{"compound": "CaHfO3", "space_group": "P4mm", "method": "DFT-r2SCAN", "energy above the convex hull [meV/atom]": 131, "energy of cohesion [eV per atom]": 6.92, "mass density [g/cm³]": 6.40, "SOC-corrected formation energy [eV per atom]": -3.521, "observed": "CaHfO3 (Pnma): formation enthalpy = -433 kcal/mol, or -3.755 eV/atom (298 K)"}
{"compound": "RbRhSeS", "space_group": "R3m", "method": "DFT-r2SCAN", "energy above the convex hull [meV/atom]": 7, "energy of cohesion [eV per atom]": 3.78, "mass density [g/cm³]": 5.50}